Calculated properties

Calculations on tetragonal Cs2CeBr2Cl4 (space group I4/mmm, no. 139) with r²SCAN+rVV10 shifted to the HSE06 gap yield a direct absorption edge (α = 1 μm⁻¹) of 3.11 eV, a calculated energy difference ΔE (absorption onset minus band gap) of 0.23 eV, a direct absorption edge (α = 10 μm⁻¹) of 3.39 eV, a direct-transition absorption coefficient α(589 nm) of 0.00 per μm and an ideal solar cell efficiency for a 0.5 μm thick absorber with direct absorption only of 3.2 %. Calculations on monoclinic thallium silver vanadium oxide TlAgV2O6 (space group C2/c, no. 15) with r²SCAN shifted to the HSE06 gap yield a direct absorption edge (α = 1 μm⁻¹) of 3.61 eV, a calculated energy difference ΔE (absorption onset minus band gap) of 0.04 eV, a direct absorption edge (α = 10 μm⁻¹) of 3.65 eV, a direct-transition absorption coefficient α(589 nm) of 0.00 per μm and an ideal solar cell efficiency for a 0.5 μm thick absorber with direct absorption only of 0.8 %. With r²SCAN+rVV10 shifted to the HSE06 gap, we obtain for trigonal rubidium calcium plutonium chloride RbCaPuCl6 (space group P-31c, no. 163) a direct absorption edge (α = 1 μm⁻¹) of 6.08 eV, a calculated energy difference ΔE (absorption onset minus band gap) of 2.39 eV, a direct absorption edge (α = 10 μm⁻¹) of 6.36 eV, a direct-transition absorption coefficient α(589 nm) of 0.00 per μm and an ideal solar cell efficiency for a 0.5 μm thick absorber with direct absorption only of 0.0 %. With r²SCAN shifted to the HSE06 gap, we obtain for trigonal cesium gadolinium tungsten oxide CsGdW2O8 (space group P-3m1, no. 164) a direct absorption edge (α = 1 μm⁻¹) of 6.23 eV, a calculated energy difference ΔE (absorption onset minus band gap) of 0.11 eV, a direct absorption edge (α = 10 μm⁻¹) of 6.42 eV, a direct-transition absorption coefficient α(589 nm) of 0.00 per μm and an ideal solar cell efficiency for a 0.5 μm thick absorber with direct absorption only of 0.0 %. With r²SCAN shifted to the HSE06 gap + SOC, we obtain for trigonal rubidium actinium uranium oxide Rb3AcU2O9 (space group P-3m1, no. 164) a direct absorption edge (α = 1 μm⁻¹) of 3.82 eV, a calculated energy difference ΔE (absorption onset minus band gap) of 0.73 eV, a direct absorption edge (α = 10 μm⁻¹) of 4.57 eV, a direct-transition absorption coefficient α(589 nm) of 0.00 per μm and an ideal solar cell efficiency for a 0.5 μm thick absorber with direct absorption only of 0.8 %. Calculations on monoclinic Ba2Gd(BO3)2Cl (space group P21/m, no. 11) with r²SCAN shifted to the HSE06 gap yield a direct absorption edge (α = 1 μm⁻¹) of 6.08 eV, a calculated energy difference ΔE (absorption onset minus band gap) of 0.32 eV, a direct absorption edge (α = 10 μm⁻¹) of 6.92 eV, a direct-transition absorption coefficient α(589 nm) of 0.00 per μm and an ideal solar cell efficiency for a 0.5 μm thick absorber with direct absorption only of 0.0 %. Calculations on monoclinic thallium plutonium chloride Tl3PuCl6 (space group P21/c, no. 14) with r²SCAN+rVV10 shifted to the HSE06 gap yield a direct absorption edge (α = 1 μm⁻¹) of 5.29 eV, a calculated energy difference ΔE (absorption onset minus band gap) of 1.77 eV, a direct absorption edge (α = 10 μm⁻¹) of 5.70 eV, a direct-transition absorption coefficient α(589 nm) of 0.00 per μm and an ideal solar cell efficiency for a 0.5 μm thick absorber with direct absorption only of 0.1 %. Calculations on RbNp(AsO4)2 (space group R-3) with r²SCAN shifted to the HSE06 gap yield a direct absorption edge (α = 1 μm⁻¹) of 3.30 eV, a calculated energy difference ΔE (absorption onset minus band gap) of 0.03 eV, a direct absorption edge (α = 10 μm⁻¹) of 4.49 eV, a direct-transition absorption coefficient α(589 nm) of 0.00 per μm and an ideal solar cell efficiency for a 0.5 μm thick absorber with direct absorption only of 1.2 %. Calculations on orthorhombic Tm(SeO3)Cl (space group Pnma, no. 62) with r²SCAN shifted to the HSE06 gap (remark: 4f levels left out) yield a direct absorption edge (α = 1 μm⁻¹) of 6.09 eV, a calculated energy difference ΔE (absorption onset minus band gap) of 0.08 eV, a direct absorption edge (α = 10 μm⁻¹) of 6.13 eV, a direct-transition absorption coefficient α(589 nm) of 0.00 per μm and an ideal solar cell efficiency for a 0.5 μm thick absorber with direct absorption only of 0.0 %. Calculations on monoclinic MnSe2O5 (space group C2/c, no. 15) with r²SCAN+U shifted to the HSE06 gap yield a direct absorption edge (α = 1 μm⁻¹) of 3.77 eV, a calculated energy difference ΔE (absorption onset minus band gap) of 0.06 eV, a direct absorption edge (α = 10 μm⁻¹) of 4.95 eV, a direct-transition absorption coefficient α(589 nm) of 0.00 per μm and an ideal solar cell efficiency for a 0.5 μm thick absorber with direct absorption only of 0.3 %. With r²SCAN+U+rVV10 shifted to the HSE06 gap, we obtain for monoclinic CH10Cl3MnNO2 (space group P21/c, no. 14) a direct absorption edge (α = 1 μm⁻¹) of 5.95 eV, a calculated energy difference ΔE (absorption onset minus band gap) of 0.31 eV, a direct absorption edge (α = 10 μm⁻¹) of 6.03 eV, a direct-transition absorption coefficient α(589 nm) of 0.00 per μm and an ideal solar cell efficiency for a 0.5 μm thick absorber with direct absorption only of 0.0 %. Calculations on orthorhombic Fr3O4At (space group Imm2, no. 44) with r²SCAN+rVV10 shifted to the HSE06 gap yield a direct absorption edge (α = 1 μm⁻¹) of 3.17 eV, a calculated energy difference ΔE (absorption onset minus band gap) of 0.16 eV, a direct absorption edge (α = 10 μm⁻¹) of 4.06 eV, a direct-transition absorption coefficient α(589 nm) of 0.00 per μm and an ideal solar cell efficiency for a 0.5 μm thick absorber with direct absorption only of 3.0 %. Calculations on hexagonal francium gadolinium oxide FrGdO2 (space group P63/mmc, no. 194) with r²SCAN shifted to the HSE06 gap yield a direct absorption edge (α = 1 μm⁻¹) of 4.22 eV, a calculated energy difference ΔE (absorption onset minus band gap) of 0.26 eV, a direct absorption edge (α = 10 μm⁻¹) of 5.18 eV, a direct-transition absorption coefficient α(589 nm) of 0.00 per μm and an ideal solar cell efficiency for a 0.5 μm thick absorber with direct absorption only of 0.0 %. Calculations on trigonal potassium calcium molybdenum chloride KCaMoCl6 (space group P-31c, no. 163) with r²SCAN+U+rVV10 shifted to the HSE06 gap yield a direct absorption edge (α = 1 μm⁻¹) of 4.21 eV, a calculated energy difference ΔE (absorption onset minus band gap) of 0.38 eV, a direct absorption edge (α = 10 μm⁻¹) of 5.47 eV, a direct-transition absorption coefficient α(589 nm) of 0.00 per μm and an ideal solar cell efficiency for a 0.5 μm thick absorber with direct absorption only of 0.0 %. With r²SCAN+rVV10 shifted to the HSE06 gap, we obtain for rhombohedral LaIClF (space group R3m, no. 160) a direct absorption edge (α = 1 μm⁻¹) of 4.16 eV, a calculated energy difference ΔE (absorption onset minus band gap) of 0.04 eV, a direct absorption edge (α = 10 μm⁻¹) of 4.71 eV, a direct-transition absorption coefficient α(589 nm) of 0.00 per μm and an ideal solar cell efficiency for a 0.5 μm thick absorber with direct absorption only of 0.0 %. Calculations on triclinic rubidium chromium uranium oxide Rb2Cr2UO10 (space group P-1, no. 2) with r²SCAN shifted to the HSE06 gap yield a direct absorption edge (α = 1 μm⁻¹) of 4.06 eV, a calculated energy difference ΔE (absorption onset minus band gap) of 0.01 eV, a direct absorption edge (α = 10 μm⁻¹) of 4.28 eV, a direct-transition absorption coefficient α(589 nm) of 0.00 per μm and an ideal solar cell efficiency for a 0.5 μm thick absorber with direct absorption only of 0.0 %.